DFT results

At the DD-RSH-CAM level, S vacancy in Na6MgS4 (P63mc) (site 2b at 1/3 2/3 0.06) (remark: further charges may be stable) shows a (2+/+) thermodynamic transition level above the valence band edge of 2.74 eV, a (2+/+) thermodynamic transition level below the conduction band edge of 2.12 eV, a (+/0) thermodynamic transition level above the valence band edge of 3.45 eV and a (+/0) thermodynamic transition level below the conduction band edge of 1.40 eV.
According to r²SCAN+U, Sr2MnAlO5 (Ima2) has a u_rms(Sr) along a at 298 K of 0.073 Å, a root mean square displacement (RMSD) of Sr along the crystallographic b axis at 298 K of 0.080 Å, a root-mean-square displacement of strontium along the c axis at 298 K of 0.084 Å, a u_rms(Mn) along a at 298 K of 0.112 Å, a root mean square displacement (RMSD) of Mn along the crystallographic b axis at 298 K of 0.055 Å and a root-mean-square displacement of manganese along the c axis at 298 K of 0.054 Å.
At the r2SCAN meta-GGA level, TaVP4 (Cm) shows a solar energy absorption of an opaque layer of 52 %, a T_lum (film thickness 10 nm) of 22 %, a width of the energy range where the principal components of Re ε differ in sign of 0.00 eV and a mean interband ε″ (800–2500 nm) of 16.
According to r²SCAN+rVV10, Ca10Bi4O3 (I4/mmm, No. 139) has a bulk modulus B of 49 GPa.